Computed values

With LDA, we obtain for Pt2Ni3Pb4 in P3m1 (at 6 GPa) a theoretical energy band gap of 0.0 eV.
Calculations on Cd2Sn2S3Se in Cm with SevenNet-l3i5 (machine-learned potential) yield a lowest zone-centre optic mode frequency (negative when imaginary) of -27.38 cm⁻¹.
With r²SCAN, we obtain for Ca2MgGe2 in P4/mbm a G of 37.6 GPa, a Young's modulus of 90.4 GPa, a lateral contraction ratio ν of 0.20, a density of 3.45 g/cc, an inverse volume compressibility of 50.4 GPa and a universal anisotropy index (5G_V/GR + KV/KR − 6) of 0.36.
Calculations on bismuth on indium phosphide (001) with r²SCAN with HSE06 band edges (remark: this method failed a lab check: a barrier's change between two contacts on one III–V crystal; this method failed a lab check: a barrier's change between two nitrides or other such compounds on Si or Ge) yield a Schottky barrier to the conduction band of 0.44 eV and a Schottky barrier to the valence band of 0.90 eV.
Calculations on a neutral Ge vacancy defect (v(Ge)) (site 3 of 3) in Ge3Si6C in Imm2 (50-site supercell, all Δμ = 0 relative to the elemental phases) with r²SCAN+SOC (remark: doubtful: it includes the strain energy of another functional's geometry) yield a formation energy of 2.3 eV.
With r²SCAN+rVV10, we obtain for Cs2KPaS4 in P2/m a theoretical smallest valence-to-conduction band separation at the same k-point of 1.91 eV and a theoretical Eg^SOC of 1.55 eV.
With r²SCAN+rVV10, we obtain for BiCu2InSe4 in I-42m a hole eff. mass (ab plane) of 1.4 m0 and a mh* along c of 1.5 m0.
With r²SCAN, corrected for spin-orbit coupling, we obtain for Tl2SnS3 in C2/m a ΔEf of -0.5 eV/atom.
With r²SCAN with spin–orbit coupling, we obtain for valence-band holes in spinel ZnGa2O4 in Fd-3m a (S²σ/τ)_max at T = 300 K of 54 ×10¹⁰ W/(m K² s), a (S²σ/τ)_max at T = 600 K of 67 ×10¹⁰ W/(m K² s) and a (S²σ/τ)_max at T = 900 K of 74 ×10¹⁰ W/(m K² s).
Calculations on an O interstitial (O(i)) in Al4TiO8 in C2/m with r²SCAN with HSE06 band edges yield a ZPL (h⁺ capture at q = -2) of 2.14 eV, a Franck-Condon shift dFC for capture of a hole by a center of charge -2 of 1.23 eV and a ΔEb (classical, nonradiative hole capture, q = -2) of 0.17 eV.
With r²SCAN+rVV10, we obtain for Ba2O in P4/nmm a G of 6.9 GPa, a Young's modulus of 18.6 GPa, a lateral contraction ratio ν of 0.34, a density of 3.94 g/cc, an inverse volume compressibility of 17.3 GPa and a universal anisotropy index (5G_V/GR + KV/KR − 6) of 4.2.
With r²SCAN+U, we obtain for NiSb2O4 in P4_2/mbc a compression modulus of 65 GPa.